We ran r²SCAN+rVV10 on YO(NO3) in Pcca (300 K) and found that its isochoric heat capacity per unit volume is 2.40 MJ/(m³ K).